With DFT (r2SCAN), we obtain for AuNiY3 (#12) a number of electrons in occupied 4d states per Y atom of 2.1, an E_F-referenced center of mass of the occupied Y 4d partial DOS of -1.71 eV, a number of electrons in occupied 3d states per Ni atom of 8.9, an E_F-referenced center of mass of the occupied Ni 3d partial DOS of -2.09 eV, a number of electrons in occupied 5d states per Au atom of 9.6 and an E_F-referenced center of mass of the occupied Au 5d partial DOS of -5.04 eV. Calculations on ThLi2I6 (#163) with r2SCAN+rVV10 yield a volume per atom of 36.8 Å^3/atom. With hybrid DFT (HSE06), we obtain for RaN2H14B2 (#30) a calculated direct gap E_g^dir of 6.89 eV, a calculated E_g^SOC of 6.83 eV and a calculated smallest direct gap including spin–orbit coupling (SOC) of 6.83 eV. Calculations on SnGa4S7 (#7) with DFT (r2SCAN) (remark: signs depend on the cell's orientation) yield a SHG coefficient d33 of 15.0 pm/V, a SHG coefficient d32 of -5.48 pm/V, a SHG coefficient d31 of -5.15 pm/V, a SHG coefficient d13 of 1.58 pm/V, a SHG coefficient d11 of -0.47 pm/V and a SHG coefficient d12 of -0.09 pm/V. Calculations on Co2RhIrHf4 (#38) with MACE-MPA-0 (machine-learned potential) yield a volume per atom of 17.1 Å^3/atom. Calculations on a Ca-on-Al substitution adjacent to a Si-on-Al substitution in wurtzite aluminum nitride (#186) with DFT (r2SCAN) (remark: at or just beyond a band edge in HSE06) yield a transition level (0/-2) above E_v of 5.34 eV. Calculations on CuInSb (#216) (cell parameters taken from AgCuSb) with LDA (VWN) (remark: doubtful) yield an electronic density of states near the Fermi level (within about 0.2 eV) of 0.392 states/eV per atom and a Fermi velocity averaged over the Fermi surface of 10.29 10⁵ m/s. Calculations on InPbAgF6 (#102) with DFT (r2SCAN) yield an ab-plane effective electron mass of 0.96 mₑ and an electron effective mass along c of 1.9 mₑ. Calculations on C15 Al2Ca (#227) with DFT (r2SCAN) yield an average QTAIM charge of Ca of 1.27 e and an average QTAIM charge of Al of -0.63 e. With DFT (r2SCAN), we obtain for Hf2IrIn (P4/mmm) a calculated band gap of 0.00 eV. Calculations on olivine magnesium manganese silicate with r2SCAN+U yield a mean vibrational wavenumber of the Mg sublattice of 325 cm-1, a mean vibrational wavenumber of the Mn sublattice of 190 cm-1, a mean vibrational wavenumber of the Si sublattice of 587 cm-1 and a mean vibrational wavenumber of the O sublattice of 488 cm-1. Calculations on C9H16O4 (#2) with r2SCAN+rVV10 yield a calculated band gap of 4.29 eV. Calculations on orthorhombic ZrTe5 (010) on orthorhombic Ag3PSe4 (010) with r2SCAN+rVV10 yield a shortest film–substrate distance of 3.23 Å and an interface dipole potential of -0.174 eV. With DFT (r2SCAN), we obtain for a (10-10) surface slab of CuZr6As2 (around 13 Å in thickness, indices relative to the ordered structure's axes, outermost Zr exchanged for Hf) an electronic density of states near the Fermi level (within about 0.2 eV) of 0.892 states/eV per atom. With HSE06 + SOC, we obtain for p-type carriers in Nb2Sr3O8 (#166) a peak thermoelectric power factor per relaxation time at 300 K of 27 ×10¹⁰ W/(m K² s), a peak thermoelectric power factor per relaxation time at 600 K of 35 ×10¹⁰ W/(m K² s) and a peak thermoelectric power factor per relaxation time at 900 K of 35 ×10¹⁰ W/(m K² s). Calculations on AuNa3Te2 (#167) with r2SCAN+rVV10 yield a calculated smallest direct gap including spin–orbit coupling (SOC) of 2.48 eV. Calculations on N on S's site in Ag2CdSnS4 (I-42m) (in the growth that favours it most) with r2SCAN+rVV10 with HSE06 band edges yield a defect formation energy at mid-gap of 3.50 eV. Calculations on Al4CoCa3O10 (#29) with r2SCAN+U yield a volume per atom of 12.8 Å^3/atom. With DFT (r2SCAN), we obtain for La2Ni4Sb3As (P-4m2) a ħω_p of 3.56 eV, a Fermi velocity v_F (rms) of 5.14 ×10⁵ m/s, a λ × ρ_0 of 21.0 ×10⁻¹⁶ Ω m², a minimum plasma frequency of 2.50 eV, a maximum Drude plasma frequency of 3.98 eV and a product of bulk resistivity and mean free path (ρ_0λ) along the optimal axis of 16.6 ×10⁻¹⁶ Ω m². With DFT (r2SCAN), we obtain for AlCa2Ge2 (#127) a modulus of the aluminum nuclear quadrupole coupling e²Qq/h of 2.39 MHz, a max. NQR freq. (Al) of 0.717 MHz, a main component V_zz of the EFG tensor at Ge of -13.3 ×10²¹ V/m², a Ge quadrupolar asymmetry parameter η_Q of 0.16, a modulus of the germanium nuclear quadrupole coupling e²Qq/h of 62.8 MHz and a max. NQR freq. (Ge) of 10.4 MHz. Calculations on Pt3Sr4Si (#25) with DFT (r2SCAN) yield a CIE 1976 lightness of 72, a colour parameter a* of -2, a CIELAB b* (+ yellow, − blue) of 1 and a C* value in CIELAB color space of 3. With r2SCAN with HSE06 band edges, we obtain for Sn on Bi's site in Bi3In5S12 (C2/m) (site 4i at 0.45 0 0.29, in the growth that favours it most) a charge-state +1 formation energy (E_F at the VB maximum) of -0.29 eV, a charge-state 0 formation energy (E_F at the VB maximum) of 0.69 eV and a charge-state -1 formation energy (E_F at the VB maximum) of 1.41 eV. Calculations on CuCeCsS3 (#63) with r2SCAN + SOC (remark: The undoped crystal's own electrons and holes change the coefficient by 10 μV/K or more up to 10¹⁸ per cm³ at 600 K and up to 10¹⁹ at 900 K, and the second set's often at heavier doping and lower temperature too. Those values hang on the gap, and on giving electrons and holes the same relaxation time. r2SCAN usually makes a gap too narrow) yield a 600 K intrinsic carrier concentration of 1e+18 cm^-3 and a 900 K intrinsic carrier concentration of 2.1e+19 cm^-3. With DFT (r2SCAN), we obtain for CuSc2 (#63) a d_NN(Sc–Cu) of 2.73 Å.